Computed values

Ca2RuAsO6 in C2/m; MACE-MPA-0 (machine-learned potential); unit cell volume: 230.5 Å³; number of formula units Z: 2
Ge2S5 in C2/m; SCAN; unit cell volume: 329.4 Å³; number of formula units Z: 2
tetragonal inverse Heusler Mn2PtGa; r²SCAN; cell volume V: 116.1 Å³; number of atoms in the cell: 8
Nb2B3 in P4/mbm; PBE; unit cell volume: 239.6 Å³; number of atoms in the cell: 20
Mg3Zn2S2Te3 in Imm2; PBEsol; volume of the conventional unit cell: 535.4 Å³; number of formula units Z: 2; volume per atom: 26.77 Å³
CsCl-type ScRh; revPBE; cell volume V (2 atoms): 34.30 Å³
Mo4Co3Pt3 in P3m1; r²SCAN; unit cell volume (Z = 1): 143.6 Å³
SrBiO3 in R-3; SevenNet-l3i5 (machine-learned potential); volume of the unit cell (hexagonal axes): 487.7 Å³; number of formula units Z: 6
Fe4Co3Pd in P4/mmm; PET-OMat-S (machine-learned potential); unit cell volume (8 atoms): 97.33 Å³
geikielite (MgTiO3); PBE0; conventional cell volume (hexagonal axes, Z = 6): 305.4 Å³
CuPt11O16 in I-42m; r²SCAN; unit cell volume (Z = 2): 692.2 Å³; volume per atom: 12.36 Å³
YCu3Ti4O12 in Im-3; r2SCAN+U; cell volume V (Z = 2): 408.4 Å³; volume per atom: 10.21 Å³
KAgTl2O2 in Cm; LDA; conventional cell volume (12 atoms): 239.6 Å³; volume per atom: 19.96 Å³
Nb2RuTe6 in C2/m; r2SCAN+rVV10; cell volume (18 atoms): 476.6 Å³; volume per atom: 26.48 Å³
Ca3RhSn3 in C2/m; r²SCAN; volume of the conventional unit cell: 750.1 Å³; number of formula units Z: 4
Rb4KTl3I8 in R-3m; r2SCAN+rVV10; unit cell volume (hexagonal axes): 2182 Å³; number of atoms in the cell: 48
Mg2TiGeSe6 in R3; r²SCAN; conventional cell volume (hexagonal axes): 677.5 Å³; number of atoms in the cell: 30
Co3NiCu4 in C2; MACE-MPA-0 (machine-learned potential); unit-cell volume: 183.1 Å³; number of formula units Z: 2
LaGe5 in Immm; r²SCAN; unit cell volume (12 atoms): 254.2 Å³; volume per atom: 21.18 Å³
Th2RhSi3 in Fmmm; r²SCAN; cell volume (Z = 8): 991.2 Å³
MgHg3Se2Te2 in Cmmm; LDA; unit cell volume: 385.3 Å³; number of atoms in the cell: 16
(AsF3)(BF3) in P-1; r2SCAN+rVV10; volume of the unit cell (Z = 2): 228.8 Å³
PtAg3 in Pm-3m; PET-OMAD-S (machine-learned potential); unit cell volume (Z = 1): 64.27 Å³
Na4Li2GeSbS2 in I4/mmm; r²SCAN; unit-cell volume: 413.2 Å³; number of formula units Z: 2